DFT results

[DFT (r2SCAN)] Ca₃Ge₂Mg₆Si₃ (P6₃/m, no. 176), (101̄1) surface: surface energy = 1.0 J/m2
[DFT (r2SCAN)] PbCdUO6 (P312), (11-20) surface: surface energy = 0.8 J/m2
[DFT (r2SCAN)] L10 FePd, (101) surface, FePd-terminated, with FePd beneath: surface energy = 1.8 J/m2
[DFT (r2SCAN)] Nb₄S₈V (P6₃/mmc, no. 194), (0001) surface, terminated by a half-occupied layer of V, with 4 S beneath: surface energy = 0.7 J/m2
[DFT (r2SCAN)] FePt₄ (I4/m, no. 87), (121) surface, FePt₄-terminated, with FePt₄ beneath: surface energy = 1.6 J/m2
[MS-PBEl] AgHg2InS4 (Cm), (010) surface, 4.1 Å film (remark: doubtful: it includes the strain energy of another functional's geometry): surface energy = 0.1 J/m2
[r²SCAN+U] Mn4B6O12Te (I-43m), (110) surface: surface energy = 0.9 J/m2
[DFT-PBEsol] ZrNb2W (Fm-3m), (100) surface: surface energy = 2.5 J/m2
[DFT-PBEsol] Al₃Ni₂Ru (P4/mmm, no. 123), (101) surface, t_film = 8.4 Å: surface energy = 2.6 J/m2
[DFT (r2SCAN)] Ta2C (P63mc), (10-10) surface: surface energy = 2.9 J/m2
[r²SCAN+rVV10] Ca₂O₅Sc₂ (Cmcm, no. 63), (132) surface: surface energy = 1.4 J/m2
[DFT (r2SCAN)] Er2MgSi2 (P4/mbm), (100) surface: surface energy = 1.5 J/m2
[r²SCAN+rVV10] Y2TeS2 (Immm), (010) surface: surface energy = 0.6 J/m2
[r²SCAN+rVV10] ClHNPr (P6₃mc, no. 186), (101̄1) surface (remark: may be polar): surface energy = 0.9 J/m2
[DFT (r2SCAN)] Al₆Cu₃Y₂Zn₈ (R3̄m, no. 166), (101̄1) surface: surface energy = 1.2 J/m2
[DFT-PBEsol] As₃GaIn₂ (C222₁, no. 20), (110) surface, t_film = 11.3 Å: surface energy = 0.8 J/m2
[DFT (r2SCAN)] Ca2Ru3O8 (C2/m), (100) surface: surface energy = 1.1 J/m2
[DFT-PBEsol] CaNbO3 (Pnma), (201) surface (remark: perhaps lowered by a distortion): surface energy = 1.3 J/m2
[r²SCAN+rVV10] Cs₂Se₃Sn₂ (P2₁3, no. 198), (111) surface: surface energy = 0.2 J/m2
[DFT (r2SCAN)] MgTi4Co5 (R-3m), (11-20) surface: surface energy = 2.3 J/m2
[hybrid DFT (HSE06)] Au₂Nb (I4/mmm, no. 139), (001) surface, t_film = 6.0 Å (remark: doubtful: it includes the strain energy of another functional's geometry): surface energy = 1.2 J/m2
[DFT (r2SCAN)] NiPd2 (Immm), (031) surface: surface energy = 1.6 J/m2
[r²SCAN+rVV10] AsCs₃InSb (Ima2, no. 46), (010) surface: surface energy = 0.2 J/m2
[DFT (r2SCAN)] CaCu4P2 (R-3m), (10-14) surface: surface energy = 1.0 J/m2
[DFT-PBEsol] CsCuCoS2 (I-4m2), (100) surface, 7.7 Å film: surface energy = 0.4 J/m2
[r²SCAN+rVV10] CsNaZnTe2 (C2/c), (20-1) surface: surface energy = 0.3 J/m2
[DFT (r2SCAN)] Sn₁₀Y₁₁ (I4/mmm, no. 139), (101) surface, terminated by 2 Sn, with Y beneath: surface energy = 0.9 J/m2
[DFT (r2SCAN)] GaIrPdSnSr (P4/nmm, no. 129), (100) surface, GaIrPdSnSr-terminated, with GaIrPdSnSr beneath: surface energy = 1.0 J/m2
[MACE-MPA-0 (machine-learned potential)] CaZnSbH (R-3m), (11-20) surface, 8.6 Å film: surface energy = 0.5 J/m2
[DFT (r2SCAN)] Ru2AuAl3 (P4/mmm), (110) surface, 4.3 Å film: surface energy = 1.9 J/m2
[DFT (r2SCAN)] Al₂GaInP₄ (I4̄2m, no. 121), (100) surface, t_film = 5.6 Å: surface energy = 1.1 J/m2
[DFT (r2SCAN)] Ni₃Ta (Pmmn, no. 59), (100) surface, Ni3Ta-terminated, with Ni3Ta beneath: surface energy = 2.5 J/m2